| Crystal | Symmetry | Method | Result |
|---|---|---|---|
| La2MgPd3P4 | P-4m2, tetragonal | r2SCAN | interband ε_2 at 3 eV 13; interband ε_2 at 5 eV 8.2 |
| V3Mo7 | C2/m, monoclinic | r2SCAN | interband ε_2 at 0.5 eV 54; interband ε_2 at 0.75 eV 38; interband ε_2 at 1 eV 40; interband ε_2 at 1.25 eV 39; interband ε_2 at 1.5 eV 35; interband ε_2 at 2 eV 28 |
| Sc3Pd12Zn | P4/mmm, tetragonal | r2SCAN | interband ε_2 at 3 eV 13; interband ε_2 at 5 eV 7.0 |
| LaY2MgAu4 | R-3m, rhombohedral | r2SCAN | interband ε_2 at 3 eV 7.3; interband ε_2 at 5 eV 6.3 |